Calculated properties

CdSn$_{3}$Te$_{4}$ (P4/mmm, No. 123) / GGA-PBEsol / unit cell volume: 240.0 Å³ / number of atoms in the cell: 8
CaCo$_{6}$Ga$_{12}$ (R$\bar{3}$m, No. 166) / r²SCAN / unit cell volume (hexagonal axes): 855.6 Å³ / number of formula units Z: 3
LiAc$_{2}$TaO$_{6}$ (P2$_{1}$/c, No. 14) / HSE / cell volume: 270.0 Å³ / number of formula units Z: 2
SrMgYTaO$_{6}$ (F$\bar{4}$3m, No. 216) / rMS-RPBEl / cell volume V: 504.4 Å³ / number of atoms in the cell: 40
Na$_{3}$CaFe$_{2}$(PO$_{4}$)$_{3}$ (P$\bar{1}$, No. 2) / r2SCAN+U / conventional cell volume (Z = 2): 485.5 Å³
CoSbSe (Pbca) / r²SCAN / cell volume V: 439.2 Å³ / number of formula units Z: 8
Nd$_{3}$Ga$_{5}$O$_{12}$ garnet / r²SCAN / unit-cell volume: 1966 Å³ / number of atoms in the cell: 160 / volume per atom: 12.29 Å³
Ti3Te (Pm-3m) / r²SCAN / unit-cell volume (Z = 1): 70.60 Å³ / volume per atom: 17.65 Å³
KAs(N3) (P-42m) / r2SCAN+rVV10 / unit cell volume (Z = 4): 416.4 Å³ / volume per atom: 20.82 Å³
Rb2MnBrCl6 (C2/m) / HSE / volume of the unit cell (20 atoms): 637.4 Å³
CsSnICl$_{2}$ (P4/mmm, No. 123) / optB88-vdW / cell volume: 200.8 Å³ / number of atoms in the cell: 5
LuNbMo4 (F-43m) / GGA-PBEsol / cell volume V: 421.8 Å³ / number of atoms in the cell: 24 / volume per atom: 17.58 Å³
V$_{4}$Cr (I4/m, No. 87) / HSEsol / conventional cell volume: 123.4 Å³ / number of formula units Z: 2
Au (Fm$\bar{3}$m, No. 225) / r²SCAN / volume of the conventional unit cell: 70.09 Å³ / number of atoms in the cell: 4 / volume per atom: 17.52 Å³
B$_{3}$AsSb$_{2}$ (I$\bar{4}$m2, No. 119) / r²SCAN / conventional cell volume: 199.7 Å³ / number of formula units Z: 2
CsLu$_{2}$F$_{7}$ (Cmmm, No. 65) / GGA-PBEsol / unit cell volume: 334.3 Å³ / number of atoms in the cell: 20